## Ca2YHfAs4 in P2/m
DFT-r2SCAN results
plasma frequency: 2.91 eV
rms Fermi velocity: 5.00 ×10⁵ m/s
resistivity times mean free path: 31.1 ×10⁻¹⁶ Ω m²
lowest plasma frequency: 2.32 eV
highest plasma frequency: 3.18 eV
resistivity times mean free path along best axis: 26.2 ×10⁻¹⁶ Ω m²

## Cu2LaGeP in P4/nmm
DFT-r2SCAN results
plasma frequency: 3.10 eV
rms Fermi velocity: 7.71 ×10⁵ m/s
resistivity times mean free path: 44.5 ×10⁻¹⁶ Ω m²
lowest plasma frequency: 1.05 eV
highest plasma frequency: 3.73 eV
resistivity times mean free path along best axis: 31.9 ×10⁻¹⁶ Ω m²

## NbMnTe5 in P21/m
r2SCAN+rVV10 results
plasma frequency: 1.56 eV
rms Fermi velocity: 2.85 ×10⁵ m/s
resistivity times mean free path: 63.4 ×10⁻¹⁶ Ω m²
lowest plasma frequency: 1.10 eV
highest plasma frequency: 2.01 eV
resistivity times mean free path along best axis: 43.5 ×10⁻¹⁶ Ω m²

## Pd6CaAs4 in P-6m2
DFT-r2SCAN results
plasma frequency: 3.41 eV
rms Fermi velocity: 3.87 ×10⁵ m/s
resistivity times mean free path: 17.5 ×10⁻¹⁶ Ω m²
lowest plasma frequency: 3.04 eV
highest plasma frequency: 4.06 eV
resistivity times mean free path along best axis: 13.3 ×10⁻¹⁶ Ω m²